First-principles data

YRhO₃ (yttrium rhodium oxide) [Pnma] / r2SCAN / K0 206 GPa
NaNCO [R3m], +1.2% (0001) biaxial strain / LDA / hole effective mass (harmonic mean over directions) 2.165 m_0 / E_strain 0.551 meV per atom / average of the two in-plane principal stresses (tension taken as positive) 0.559 GPa
Ga2PAs [P3m1], -1% biaxial strain in the (0001) plane / r2SCAN / volume 21.1 Å3/atom
AuLiCuPSe₄ [I-4] / HSE06 / conduction-band effective mass 0.17 m_0
CeInSn₂Br₈ (cerium indium tin bromide) [P2/m] / r2SCAN+U / VBM offset between the two spin channels 0.00 eV / CBM offset between the two spin channels 0.47 eV
Ca4S3 [R-3m] / r2SCAN+rVV10 / single-crystal elastic constant C11 91.8 GPa / single-crystal elastic constant C12 27.3 GPa / single-crystal elastic constant C13 24.7 GPa / single-crystal elastic constant C33 93.6 GPa / single-crystal elastic constant C44 23.3 GPa / single-crystal elastic constant C14 0.5 GPa
PbSnTe₂ (lead tin telluride) [R-3m], (0001) surface plane, outermost layer a half layer of Sn, subsurface Te / r2SCAN+rVV10 / outward shift δz of outer Sn atoms with respect to mid-slab -0.37 Å
La₂MnC₂ (lanthanum manganese carbide) [C2/m] / r2SCAN / mean net atomic charge of La from Bader analysis 1.44 e / mean net atomic charge of Mn from Bader analysis 0.45 e / mean net atomic charge of C from Bader analysis -1.67 e
YNiPd [Imma] / r2SCAN / first-neighbor distance r(Ni–Ni) 2.56 Å / Ni–Pd nearest-neighbor distance 2.61 Å / Y–Ni nearest-neighbor distance 2.98 Å
Ag₇TaS₆ (silver tantalum sulfide) [Cm] / r2SCAN shifted to the HSE06 gap / computed absorption edge offset above Eg 0.52 eV / direct absorption onset at α = 10 μm⁻¹ 2.80 eV / coefficient of direct absorption for 589 nm light 0.44 per μm / η_max of an ideal 0.5 μm thick solar cell (direct transitions only) 13.4 %
ScPtAl intermetallic [Pnma] / HSEsol / net magnetic moment μ 0.00 μB per atom
CaAsO3 [P1] / r2SCAN / average Bader volume of Ca 12.5 Å3 / average Bader volume of As 11.5 Å3 / average Bader volume of O 16.1 Å3